Formula  Space group  Functional  Result
tetragonal Na2Bi2O2SSe  P4mm, #99  r²SCAN+D3(BJ)  volume of the conventional unit cell 150.3 Å³; number of formula units Z 1; volume per atom 18.79 Å³
orthorhombic KCu2VSe4  Ama2, #40  DFT-PBE  volume of the conventional unit cell (32 atoms) 821.8 Å³